DFT results

Q: What does r2SCAN+rVV10 with HSE06 band edges give for the hexagonal WSe₂ (0001)/monoclinic AlGa₃N₄ (010) [wurtzite (11-20)] heterointerface?
A: The band offset VBM(WSe₂) − VBM(AlGa₃N₄) is 1.27 eV and the band offset CBM(WSe₂) − CBM(AlGa₃N₄) is -1.05 eV.

Q: What does r2SCAN+rVV10 with HSE06 band edges give for the monoclinic NdNbO₄ (221̄)/monoclinic La₂SiO₅ (100) heterointerface (remark: 4f levels left out)?
A: The band offset VBM(NdNbO₄) − VBM(La₂SiO₅) is -0.03 eV and the band offset CBM(NdNbO₄) − CBM(La₂SiO₅) is -1.09 eV.

Q: What does r2SCAN+rVV10 with HSE06 band edges give for the hexagonal BN (0001)/trigonal CaMg₂As₂ (0001) heterointerface?
A: The band offset VBM(BN) − VBM(CaMg₂As₂) is -3.55 eV and the band offset CBM(BN) − CBM(CaMg₂As₂) is 0.122 eV.

Q: What does r2SCAN+rVV10 with HSE06 band edges give for the tetragonal Ag₂BaGeS₄ (001)/cubic KCl (100) heterointerface?
A: The band offset VBM(Ag₂BaGeS₄) − VBM(KCl) is 2.77 eV and the band offset CBM(Ag₂BaGeS₄) − CBM(KCl) is -2.19 eV.